Calculated properties

r2SCAN meta-GGA gives silver gold indium oxide (Ag3AuIn3O8) (P-1) a volume of the unit cell of 233.8 Å³ and a number of atoms in the cell of 15. r2SCAN meta-GGA gives InAlRb2As2O (P1) a volume of the unit cell of 182.0 Å³ and a number of formula units Z of 1. r2SCAN meta-GGA gives FeGa5 intermetallic (I4/mcm) a volume of the unit cell of 383.8 Å³ and a number of atoms in the cell of 24. LAK gives silicon a volume of the unit cell (8 atoms) of 163.0 Å³. r2SCAN meta-GGA gives scandium cobalt carbide (ScCoC) (P4_2/mmc) a volume of the unit cell of 78.12 Å³ and a number of formula units Z of 2. r2SCAN+rVV10 predicts that In6ZnHg2P7S2 (Imm2) has a volume of the unit cell (Z = 2) of 890.3 Å³. r2SCAN meta-GGA gives CdAg2GeO4 (I-4) a volume of the unit cell (Z = 2) of 222.9 Å³. rigid-ion Morse (force field) predicts that SnZrGeSiO8 (P-1) has a volume of the unit cell of 126.4 Å³ and a number of formula units Z of 1.